ZnZrO3 [Pnma] / r²SCAN / softest optical mode frequency at q = 0 (negative if unstable): -53.95 cm⁻¹ / mean clamped-ion dielectric constant: 4.812 / mean long-wavelength refractive index: 2.194
anti-CdI2-type Ti2O / LDA / softest optical mode frequency at q = 0 (negative if unstable): 162.5 cm⁻¹